DFT results

Mn2Rh4SnGe (R-3m) | r²SCAN | net moment: 10.04 μB/formula unit